Simulation summary

Q: What does r²SCAN give for Ga3 Pd2 Sr2 (C2/m)?
A: The shear elastic modulus is 18.5 GPa, the Young's modulus (Y) is 49.3 GPa, the transverse contraction ratio is 0.33, the ρ is 5.96 g/cc, the bulk modulus under hydrostatic loading is 48.7 GPa and the universal anisotropy index A^U is 3.0.

Task: estimate the r²SCAN result for Ba2 Cl1 H2 I1 O2 (P3m1).
Answer: barium 5p occupation number per atom 5.9, occupied Ba 5p band center relative to the valence band maximum -11.12 eV, oxygen 2p occupation number per atom 5.3, occupied O 2p band center relative to the valence band maximum -2.34 eV, hydrogen 1s occupation number per atom 0.3 and occupied H 1s band center relative to the valence band maximum -4.97 eV

Q: What does DD-RSH-CAM with spin-orbit coupling give for As3 Be2 Li3 Zn1 (P3m1)?
A: The calculated smallest vertical gap relative to the band gap Eg, both from DD-RSH-CAM is 1.38 eV.

Task: estimate the HSE06 result for TmCd3 (Pm-3m).
Answer: magnetization M 0.28 Bohr magnetons per atom

Q: What does r²SCAN give for Al6 Cr1 Zr1 (P4/mmm)?
A: The ρλ figure of merit along the worst transport axis is 22.9 ×10⁻¹⁶ Ω m² and the current spin polarisation P is -26 %.

Task: estimate the HSE06 result for potassium tetrafluoroindate (Pnma).
Answer: calculated band-gap energy 6.74 eV

Task: estimate the DD-RSH-CAM result for the O vacancy (VO) in Ba1 Mo1 O6 Se1 (P21/c) (4e (0.11, 0.61, 0.0)) (remark: further charges may be stable; From another starting structure this defect rearranged the whole cell, so a lower form exists, its energies are upper limits, and its levels may be wrong).
Answer: (+/2+) level relative to the valence band maximum 2.94 eV, (+/2+) level's depth below the conduction band minimum 2.87 eV, (0/+) level relative to the valence band maximum 3.40 eV and (0/+) level's depth below the conduction band minimum 2.41 eV

Task: estimate the r²SCAN result for Ge1 Pt2 Rh1 (P4/mmm).
Answer: formation energy -0.28 eV/atom

In the lab, NiCr2O4 (phase not stated) shows a formation enthalpy of -342 kcal/mol (298 K).
Q: What does r²SCAN+U give for nickel chromite (P43212)?
A: The formation energy is -2.03 eV/atom.

Q: What does SevenNet-l3i5 (machine-learned potential) give for P1 Pt1 Ru1 (F-43m)?
A: The G_VRH is 38.42 GPa, the Young's modulus (Voigt–Reuss–Hill average) is 109.2 GPa, the single-crystal elastic constant C11 is 305.7 GPa, the single-crystal elastic constant C12 is 194.2 GPa, the single-crystal elastic constant C44 is 29.82 GPa and the Poisson's ratio (Hill) is 0.421.

Task: estimate the r²SCAN result for Ca2MgGa3Al4 (P-4m2).
Answer: free-carrier plasma frequency 3.77 eV, rms electron group velocity at EF 7.10 ×10⁵ m/s, electrical resistivity times electron MFP 26.5 ×10⁻¹⁶ Ω m², lowest free-carrier plasma energy 1.91 eV, maximum Drude plasma frequency 4.41 eV and best-axis ρλ 19.8 ×10⁻¹⁶ Ω m²

Task: estimate the r²SCAN-L result for Fe4 Ni1 Pt1 (P6/mmm) (remark: doubtful: it includes the strain energy of another functional's geometry).
Answer: formation energy 0.09 eV/atom

Q: What does WC give for Mo1 Nb5 (Cmmm)?
A: The average DOS within approximately ±0.2 eV of the Fermi level is 1.245 states/eV per atom.

Task: estimate the r²SCAN+rVV10 result for HgPaSnI6 (P-31c).
Answer: Pa–I nearest-neighbor distance 3.04 angstrom, Sn–I nearest-neighbor distance 3.15 angstrom and Hg–I nearest-neighbor distance 3.56 angstrom

Task: estimate the r²SCAN result for Ba3Pt7Ag2 (R-3m) (remark: metallic, and in good metals electrons carry most of the heat).
Answer: Pugh's ratio B/G 2.82, P-wave velocity VP 3.62 km s⁻¹, shear wave velocity 1.78 km s⁻¹, average elastic wave velocity vm 2.00 km s⁻¹, Debye characteristic temperature 216 K and κL,min 0.53 W/(m K)

Task: estimate the r²SCAN+U+rVV10 result for MnV5I12 (C2/m).
Answer: principal EFG component Vzz at the Mn site 0.174 ×10²¹ V/m², Mn-site field-gradient asymmetry parameter 0.01, absolute value of eQV_zz/h at the manganese nucleus 1.39 MHz and frequency of the uppermost Mn NQR line 0.417 MHz

Q: What does r²SCAN give for Ge2 In2 La1 (P-3m1)?
A: The average Bader volume of La is 24.4 Å^3, the average Bader volume of In is 24.8 Å^3 and the average Bader volume of Ge is 28.4 Å^3.

Task: estimate the r²SCAN result for Ag1 N1 Sr2 (Cmcm).
Answer: formation energy -0.53 eV/atom

Q: What does r²SCAN+rVV10 give for Na1 S6 Sm2 U1 (R3)?
A: The electron effective mass for density of states calculations is 16 m_e, the effective conduction band density of states (300 K) is 1.7e+21 per cm³, the energy separation to the next conduction band of the same spin is 0.03 eV, the DOS effective mass m*_DOS (holes) is 28 m_e, the hole effective density of states (Nv) at room temperature is 3.7e+21 per cm³ and the energy separation to the next valence band of the same spin is 0.63 eV.

Q: What does r²SCAN+DMFT at 600 K with a fixed double counting, paramagnetic give for Nd2Fe3CoSi4 (C222) (double counting: fixed, bands: r2scan, kelvin: 600) (remark: 4f levels left out)?
A: The DMFT spectral gap in the paramagnetic state is 0.0 eV.

Task: estimate the HSE06 + spin-orbit coupling result for electrons in YIrGe2 (Immm).
Answer: thermoelectric power (TEP) at room temperature with doping of 1e+18 per cubic centimetre -6 μV K⁻¹, thermoelectric power (TEP) at room temperature with doping of 1e+19 per cubic centimetre -6 μV K⁻¹, thermoelectric power (TEP) at room temperature with doping of 1e+20 per cubic centimetre -6 μV K⁻¹ and thermoelectric power (TEP) at room temperature with doping of 1e+21 per cubic centimetre -4 μV K⁻¹

Task: estimate the r²SCAN result for F12 Rb2 Sc1 Zn3 (R-3m).
Answer: spectral reflectance R(λ) at 450 nm 2 %, spectral reflectance R(λ) at 550 nm 3 %, spectral reflectance R(λ) at 633 nm 3 % and spectral reflectance R(λ) at 650 nm 3 %

Task: estimate the r²SCAN+rVV10 shifted to the HSE06 gap result for N1 Sn1 Te1 (P21/c).
Answer: absorption threshold for vertical transitions at α = 10 μm⁻¹ 1.05 eV, α_dir(589 nm) 94 per μm and ideal solar cell efficiency η (thickness L = 0.5 μm, direct absorption) 30.2 %

Task: estimate the r²SCAN result for cesium tetrabromopalladate(II) (I4/mmm) (remark: without LO-TO splitting).
Answer: highest phonon wavenumber at q = 0 (without LO–TO splitting) 240 1/cm

Task: estimate the HSE06 result for Cr1 Cs1 F6 In2 (Pnnm).
Answer: maximum absolute site-projected moment within Cr spheres 2.45 Bohr magnetons

Q: What does r²SCAN give for Ag1 Ga3 Pd5 (P63/mcm)?
A: The partial DOS of Pd 4d states at EF per eV and Pd atom is 0.25, the partial DOS of Ag 4d states at EF per eV and Ag atom is 0.066, the partial DOS of Ga 4s states at EF per eV and Ga atom is 0.054 and the partial DOS of Ga 4p states at EF per eV and Ga atom is 0.40.

Q: What does r²SCAN give for Ga1 N1 Pt1 Sr2 (P21/m)?
A: The absorptive part of the interband relative permittivity at 0.5 eV is 52, the absorptive part of the interband relative permittivity at 0.75 eV is 27, the absorptive part of the interband relative permittivity at 1 eV is 12, the absorptive part of the interband relative permittivity at 1.25 eV is 6.7, the absorptive part of the interband relative permittivity at 1.5 eV is 3.6 and the absorptive part of the interband relative permittivity at 2 eV is 1.8.

Q: What does r²SCAN give for calcium metagermanate perovskite (Pnma) (temp. 300 K)?
A: The phononic part of the thermal conductivity for heat flow along the crystallographic a axis is 8.8 W/(m K), the κL,b is 9.2 W/(m K) and the lattice part of the thermal conductivity along c is 8.4 W/(m K).

Task: estimate the r²SCAN+rVV10, from the optical spectrum result for Cr2 Te4 V1 (C2/m).
Answer: Drude plasma frequency 1.69 eV

Task: estimate the r²SCAN result for Bi1 Nb1 O6 Ti1 (P1).
Answer: first moment of the normalized bismuth partial phonon density of states 92 1/cm, first moment of the normalized titanium partial phonon density of states 318 1/cm, first moment of the normalized niobium partial phonon density of states 257 1/cm and first moment of the normalized oxygen partial phonon density of states 411 1/cm

Q: What does r²SCAN give for As1 Ca1 O6 Pd1 (P312)?
A: The m(Pd) is 0.20 Bohr magnetons and the m(O) is 0.12 Bohr magnetons.

Task: estimate the r²SCAN result for NbV2C (C2/m).
Answer: volume 12.7 Å³/atom